Calculated properties

D019 Fe3Ga [No. 194], (0001) facet, Fe3Ga termination above Fe3Ga; r2SCAN; sphere-integrated magnetic moment of the topmost iron atoms 2.87 Bohr magnetons
orthorhombic Ag2SnGeS4 [No. 31], at T = 300 K; r2SCAN; 50% thermal conductivity accumulation frequency 22 cm-1; 90% thermal conductivity accumulation frequency 73 cm-1
monoclinic ZnInGaBr4 [No. 11]; r²SCAN+rVV10; magnitude of the In quadrupole coupling constant 39.1 MHz; highest-frequency In NQR line 6.51 MHz; electric field gradient Vzz at Ga 2.67 ×10²¹ V/m²; electric field gradient asymmetry η at the gallium nucleus 0.13; magnitude of the Ga quadrupole coupling constant 11.0 MHz; highest-frequency Ga NQR line 5.53 MHz
arsenopyrite-type IrN2; r²SCAN + spin-orbit coupling (remark: The undoped crystal's own electrons and holes change the coefficient by 10 μV/K or more up to 10¹⁹ per cm³ at 600 K and up to 10²⁰ at 900 K, and the second set's often at heavier doping and lower temperature too. Those values hang on the gap, and on giving electrons and holes the same relaxation time. r2SCAN usually makes a gap too narrow. HSE06 gives these bands a gap of 1.10 eV); Seebeck coefficient α without doping (third most conductive axis, T = 300 K) -66 uV/K; Seebeck coefficient α without doping (third most conductive axis, T = 600 K) -53 uV/K; Seebeck coefficient α without doping (third most conductive axis, T = 900 K) -60 uV/K
monoclinic ZrTi2Se6 [No. 12], two-dimensional crystal, layer count 1; rev-vdW-DF2; work function φ 5.50 eV
1L InSe/Ti(10-10); r²SCAN+rVV10 (remark: the sheet didn't stay whole); rigid work of separation 5.01 J m-2; interfacial spacing 1.32 angstrom; work function Φ of the contact 4.00 eV; vacuum level (VL) shift due to the added sheet 1.04 eV
MgAu4Ga [Cmmm]; r2SCAN; Au 5d PDOS at EF (states/eV/Au atom) 0.062; Ga 4s PDOS at EF (states/eV/Ga atom) 0.13; Ga 4p PDOS at EF (states/eV/Ga atom) 0.34
cubic CaSc2O4 [No. 227]; r2SCAN; hull distance 25 meV atom⁻¹; atomisation energy per atom 6.74 eV/atom; density 3.46 g/cc; vs experiment: CaSc2O4 (Pnma): density = 3.89 g/cm³
amorphous Si0.35Ta0.35La0.3O1.01N0.68; a learned potential; density 6.062 g/cc; total atomic number density 69.84 atoms/nm³; mean cation co-ordination number 5.477
antiperovskite Sr3SnO, oxygen interstitial, at the defect's most favorable μ limit; r²SCAN+rVV10 with HSE06 band edges (remark: further charges may be stable); E_form (EF at midgap) 1.65 eV
C12H8Cl2CoN4S2 [P-1]; r²SCAN+rVV10; net magnetization 0.03 μB/atom
tetragonal Pd2CuIn [No. 123]; r2SCAN; density 10.65 g/cc; average nearest-neighbor distance 2.747 angstrom; unit-cell edge length a 4.056 angstrom; cell parameter along the c axis 3.707 angstrom; average of the 12 shortest interatomic distances from the Pd site 2.787 angstrom